According to HSE06, BaCuAs2 in Cmcm has a cell volume V (16 atoms) of 365.8 Å³ and a volume per atom of 22.87 Å³.
According to r²SCAN, Hf4Ni4Al2SbAs in I-4 has a cell volume V of 414.8 Å³, a number of atoms in the cell of 24 and a volume per atom of 17.28 Å³.
At the r²SCAN+rVV10 level, Hf3Au in Pm-3n shows a cell volume V (Z = 2) of 159.0 Å³.
According to r²SCAN+rVV10, Li2SeCl6 in R-3 has a cell volume V (hexagonal axes) of 582.1 Å³ and a number of formula units Z of 3.
At the r²SCAN0 level, In4N3P in Pm shows a cell volume V of 139.2 Å³ and a number of atoms in the cell of 8.
At the PBEsol level, Cs2RbIrF6 in I4/m shows a cell volume V (20 atoms) of 393.6 Å³.
At the r²SCAN level, MgMnCoNi in F-43m shows a cell volume V of 201.8 Å³ and a number of atoms in the cell of 16.
At the r²SCAN level, YbMn2Ga2 in I4/mmm (remark: not the ground state; doubtful) shows a cell volume V (10 atoms) of 190.6 Å³.